Computed values

## BrO<sub>3</sub>RbU (P2<sub>1</sub>/m, #11)
r²SCAN results
average electron effective mass: 22.00 m_e

## BO<sub>12</sub>S<sub>3</sub>Y (C2/c, #15), interstitial O (O<sub>i</sub>)
r²SCAN with HSE06 band edges results
ZPL (h⁺ capture at q = -2): 3.97 eV
lattice reorganization energy λ (h⁺ capture, initial q = -2): 1.27 eV
average phonon energy ⟨ħω⟩ for hole trapping at a defect of charge -2: 87 meV
Huang–Rhys factor S (lower bound, hole capture, q = -2): 14.5
classical activation barrier to radiationless hole capture at a centre of charge -2: 1.44 eV
peak photon energy emitted if hole capture by the -2 charge state is radiative: 2.71 eV

## GeSSc<sub>2</sub> (R-3m, #166), (0001) surface, a half-occupied layer of S termination above Sc
r²SCAN results
S surface-atom displacement along the outward normal, referenced to the slab center: -0.14 Å

## BrF<sub>2</sub>SnTl (P2<sub>1</sub>/m, #11)
r²SCAN+rVV10 results
valence-band hole effective mass at an angle of 16° to a: 0.92 m_e
hole effective mass at 16° from the normal to the ab plane: 1.7 m_e
hole effective mass along b: 1.8 m_e

## coesite (SiO2) (C2/c), interstitial Si
DD-RSH-CAM results
(+/0) CTL above the VBM: 6.17 eV
(+/0) CTL below the CBM: 4.34 eV
(0/-) CTL above the VBM: 8.20 eV
(0/-) CTL below the CBM: 2.32 eV
(-/2-) CTL above the VBM: 8.90 eV
(-/2-) CTL below the CBM: 1.61 eV

## TiFe4Si3 (P4/mmm), electrons
r²SCAN + spin-orbit coupling results
remark: The undoped crystal's own electrons and holes change the coefficient by 10 μV/K or more up to 10²⁰ per cm³ at 300 K, up to 10²¹ at 600 K and up to 10²¹ at 900 K, and the second set's often at heavier doping and lower temperature too. Those values, of which some even have their sign reversed, hang on the gap, and on giving electrons and holes the same relaxation time. HSE06 gives these bands a gap of 1.10 eV
thermopower at 600 K for a doping level of 1e+18 cm⁻³: 152 μV K⁻¹
thermopower at 600 K for a doping level of 1e+19 cm⁻³: 144 μV K⁻¹
thermopower at 600 K for a doping level of 1e+20 cm⁻³: 0 μV K⁻¹
thermopower at 600 K for a doping level of 1e+21 cm⁻³: -246 μV K⁻¹

## Fe<sub>13</sub>Sb<sub>3</sub> (Pm-3m, #221)
r²SCAN results
maximum magnetic moment on an individual atom: 2.95 μB
volume magnetization μ<sub>0M</sub>: 1.88 T
modulus of the electron spin polarization P(E<sub>F</sub>): 58 %
energy gain of the FM state over the most stable alternative spin configuration: 94 meV per magnetic atom

## ordered Mg<sub>0.25</sub>Cd<sub>0.75</sub>Se<sub>0.25</sub>Te<sub>0.75</sub> (Amm2, #38), neutral Te-site vacancy (VTe) (next to 3 Cd and 1 Mg), 32 atoms per supercell, pure elements as reference
PET-OMAD-S (machine-learned potential) results
E<sub>form</sub>: 2.6 eV